DFT results

1. Ni3RuB2 (C2/m): DFT-r2SCAN volume 9.3 Å³ per atom
2. Fm-3m HfN (100)/C2/m TiO (20-1): r2SCAN+rVV10 work of separation 1.66 J/m², shortest distance across 2.07 Å, contact potential 0.279 eV
3. rhombohedral Bi2Te3 (R-3m), I on Te's site, site 6c at 0 0 0.21, in the growth that favours it most: r2SCAN+rVV10 with HSE06 band edges (remark: further charges may be stable) formation energy with Fermi level in mid gap 0.41 eV
4. (101) Mn2Ta3W surface (#123), 11.7 Å thin film: DFT-HSE06 theoretical band gap 0.00 eV
5. NNiZr3 (#63): DFT-r2SCAN lowest optical phonon at the zone centre (negative if imaginary) 105.5 cm⁻¹
6. SrPd4O8 (R-3m), +3% biaxial strain in the (0001) plane: DFT-PBEsol theoretical band gap 0.00 eV
7. FrI3Mg (#194): r2SCAN+rVV10 hole mass (in the ab plane) 0.96 m_e, hole mass (along c) 1.6 m_e
8. ZrC on BAs(110): DFT-r2SCAN interface energy 0.07 J/m²
9. Ca2AgCuO4 (Cmce): an independent-particle absorption spectrum (r2SCAN, shifted to HSE06's gap) theoretical height of the onset of absorption above the band gap 0.10 eV, birefringence at 589 nm 1.906, refractive index at 589 nm 2.86
10. Li5O5Ta (#12), lithium monovacancy (V_Li), position 2a, x/a = 0, y/b = 0, z/c = 0: r2SCAN with HSE06 band edges zero phonon line (electron capture at charge 0) 3.93 eV, relaxation energy (electron capture at charge 0) 1.45 eV, mean phonon energy (electron capture at charge 0) 63 meV, lower bound on the Huang Rhys factor (electron capture at charge 0) 23.0, classical barrier to nonradiative capture (electron capture at charge 0) 1.07 eV, emission peak if radiative (electron capture at charge 0) 2.48 eV
11. Ru2Si2SrY (#99): DFT-PBEsol density of states within about 0.2 eV of the Fermi level 0.705 states/eV per atom, shear modulus (Hill average) 43.30 GPa, Young's modulus (Hill average) 105.1 GPa, elastic constant C11 190.6 GPa, elastic constant C12 63.37 GPa, elastic constant C13 37.17 GPa
12. Ca3C3Se (P-6m2), holes: r2SCAN + SOC Seebeck coefficient at 600 K (doping 1e+18 per cm³) 604 μV/K, Seebeck coefficient at 600 K (doping 1e+19 per cm³) 408 μV/K, Seebeck coefficient at 600 K (doping 1e+20 per cm³) 222 μV/K, Seebeck coefficient at 600 K (doping 1e+21 per cm³) 78 μV/K
13. InGaZnO4 (P2/m), Al on Ga's site next to Li on Zn's site, an ordered alloy: DFT-HSE06 net spin moment (charge +1) 2 μB, net spin moment (charge 0) 1 μB, net spin moment (charge -1) 0 μB
14. Zr4C2BiS (P-6m2): DFT-r2SCAN states at the Fermi level 0.31 per eV per atom
15. a-Ge-S-Te-Se (23 at.% S, 22 at.% Te and 11 at.% Se, balance Ge): DFT-r2SCAN (remark: a learned potential made the glass) static dielectric constant 19.834
16. Sr2CaBN3 (P4/mmm): SevenNet-l3i5 (machine-learned potential) (remark: without LO-TO splitting) highest zone-center phonon 1686 cm⁻¹
17. La3Ga (Pm-3m): DFT-r2SCAN (remark: has imaginary modes; without LO-TO splitting) highest zone-center phonon 97 cm⁻¹
18. Co3Eu2O8 (#12): r2SCAN+U energy above hull 70 meV/atom, density 6.81 g/cm³
19. GaHf2Ti (#123): DFT-r2SCAN mean Bader charge (Hf) 0.42 e, mean Bader charge (Ti) 0.64 e, mean Bader charge (Ga) -1.48 e
20. amorphous Ta0.9Al0.1O1.75N0.44–Si interface: DFT-r2SCAN (remark: a learned potential made the glass; this method failed its lab check) insulator density 7.158 g/cm³, insulator's optical permittivity 4.510
21. CN4Si2 (#41), silicon monovacancy (V_Si), chemical potential limit: equilibrium with host decomposition phases: r2SCAN with HSE06 band edges formation energy with Fermi level in mid gap 6.22 eV
22. Sn3GeS4Se4, Cl substituting for S (site 3 of 4) in a sheet, 1 in 12: DFT-HSE06 (remark: doubtful) work function 5.25 eV
23. GePdPt (#157): MS0 density of states within about 0.4 eV of the Fermi level 0.224 states/eV per atom
24. C4Hf3Ta (#123): DFT-r2SCAN theoretical band gap 0.00 eV